rev-vdW-DF2 run on B11 TiAu (P4/nmm, tetragonal) finished: cell volume = 67.21 Å³, number of formula units Z = 2, volume per atom = 16.80 Å³
DFT-PBEsol run on Sr₂HfNbO₆ (P4/mmm, tetragonal) finished: cell volume (10 atoms) = 134.4 Å³, volume per atom = 13.44 Å³
DFT (r2SCAN) run on Er₂NiBi₂ (R3m, rhombohedral) finished: conventional cell volume (hexagonal axes, 15 atoms) = 381.6 Å³
DFT-PBE run on Ru₂Co₃Si₁₀ (R-3m, rhombohedral) finished: volume of the conventional unit cell (hexagonal axes, Z = 3) = 618.5 Å³, volume per atom = 13.75 Å³
DFT-PBEsol run on BaSrNiVO₆ (F-43m, cubic) finished: unit-cell volume (Z = 4) = 456.7 Å³
DFT (r2SCAN) run on Y₅Pd₄Al (P4/mmm, tetragonal) finished: volume of the unit cell (10 atoms) = 218.7 Å³, volume per atom = 21.87 Å³
r2SCAN+rVV10 run on RbBiSe2 (R-3m) finished: unit cell volume (hexagonal axes, Z = 3) = 379.7 Å³
optB88-vdW run on AuAlPt₂F₁₂ (P-1, triclinic) finished: conventional cell volume (Z = 1) = 208.7 Å³, volume per atom = 13.05 Å³